| Formula | Symmetry | System | Theory | Result |
|---|---|---|---|---|
| rhombohedral Ge4Te3Se | #160 | T = 300 K | r2SCAN+rVV10 | lattice heat conductivity 2.3 W/(m·K); isotopically pure lattice thermal conductivity 2.4 W/(m·K); κ_lat (grain size 100 nm) 2.0 W/(m·K); lattice contribution to the thermal diffusivity 1.5 mm²/s; volumetric heat capacity at constant volume 1.53 MJ/(m³ K); anharmonic phonon line width in % of frequency (heat-capacity-weighted average) 2.0 |
| hexagonal Sc4ZnC2Sb | #187 | - | r²SCAN | Sc 3d orbital occupancy per atom 1.8; Zn 3d orbital occupancy per atom 10; DOS-weighted average of E − E_F over occupied Zn 3d states -7.25 eV; C 2p orbital occupancy per atom 3.5; DOS-weighted average of E − E_F over occupied C 2p states -2.30 eV; Sb 5s orbital occupancy per atom 1.7 |
| orthorhombic La3YV4O16 | #21 | T = 300 K | r²SCAN | κ_L along a 6.1 W/(m·K); κ_lat (b axis) 4.9 W/(m·K); lattice thermal conductivity along the c axis 4.9 W/(m·K) |
| tetragonal Cr5B2P | #140 | - | r²SCAN | Fermi-level DOS projected onto Cr 3d orbitals (per eV per Cr atom) 0.98; Fermi-level DOS projected onto B 2p orbitals (per eV per B atom) 0.058; Fermi-level DOS projected onto P 3p orbitals (per eV per P atom) 0.034 |